Calculated properties

We ran r2SCAN meta-GGA on hexagonal ErGaZn (space group No. 186) (remark: 4f moments left out) and found that its magnetic moment is 0.00 μB per formula unit.
When rhombohedral Ge₂PtS₂ (space group No. 148) is calculated with r2SCAN+rVV10, the magnetic moment is 0.00 μB per formula unit.
We ran r2SCAN+U on cubic F₆K₂LiV (space group No. 225) (remark: the magnetic order is undecided) and found that its magnetic moment is 2.0 μB per formula unit.
When AgCuF4 (space group P-1) is calculated with r2SCAN+U, the magnetic moment is 0.00 μB per formula unit.
When orthorhombic Ga₂Mg₅Ti (space group No. 21) is calculated with SOGGA (remark: another spin order may be lower), the magnetic moment is 0.94 μB per formula unit.
When tetragonal IrNi₂Pt₂ (space group No. 107) is calculated with r2SCAN meta-GGA, the magnetic moment is 0.00 μB per formula unit.
When tetragonal BBeGaO₄ (space group No. 82) is calculated with HSE06 hybrid DFT, the magnetic moment is 0.00 μB per formula unit.
When Mn5Ti4O18 (space group P-1) is calculated with r2SCAN meta-GGA, the magnetic moment is 0.00 μB per formula unit.
We ran r2SCAN+rVV10 on orthorhombic sodium trisulfide (space group No. 63) and found that its magnetic moment is 0.00 μB per formula unit.
We ran r2SCAN+rVV10 on monoclinic NpPdRbSe₃ (space group No. 11) and found that its magnetic moment is 0.00 μB per formula unit.
We ran DFT (PBEsol) on tetragonal Co₅Ga₄Mn (space group No. 123) and found that its magnetic moment is 4.67 μB per formula unit.
When rhombohedral CLa₂ (space group No. 166) is calculated with DFT (PBEsol), the magnetic moment is 0.00 μB per formula unit.
We ran DFT-LDA on tetragonal Br₅Cs₃Mn (space group No. 140) and found that its magnetic moment is 5.00 μB per formula unit.
We ran r2SCAN meta-GGA on SrLaAlO4 (space group I4mm) and found that its magnetic moment is 0.00 μB per formula unit.
We ran r2SCAN meta-GGA on orthorhombic PdY₂Zn (space group No. 38) and found that its magnetic moment is 0.00 μB per formula unit.
When tetragonal Fe₅Ta₄Zn (space group No. 123) is calculated with r2SCAN meta-GGA, the magnetic moment is 0.00 μB per formula unit.
When tetragonal Fe₅O₈Sr (space group No. 83) is calculated with r2SCAN meta-GGA, the magnetic moment is 0.00 μB per formula unit.
When tetragonal Cu₄O₅Pd (space group No. 84) is calculated with HSE06 hybrid DFT, the magnetic moment is 0.00 μB per formula unit.
We ran r2SCAN+rVV10 on monoclinic lead orthosilicate (space group No. 5) and found that its magnetic moment is 0.00 μB per formula unit.
We ran DFT-LDA on hexagonal Fe₃PbSi₂ (space group No. 187) (remark: another spin order may be lower) and found that its magnetic moment is 4.33 μB per formula unit.
We ran r2SCAN+rVV10 on orthorhombic platinum digermanide (space group No. 58) and found that its magnetic moment is 0.00 μB per formula unit.
When rhombohedral B₂InO₆V (space group No. 148) is calculated with SCAN (remark: another spin order may be lower), the magnetic moment is 2.0 μB per formula unit.
We ran r2SCAN meta-GGA on rhombohedral GaLuO₄Zn (space group No. 160) and found that its magnetic moment is 0.00 μB per formula unit.
We ran DFT (PBEsol) on cubic AgCl₆Cs₂Gd (space group No. 225) and found that its magnetic moment is 7.0 μB per formula unit.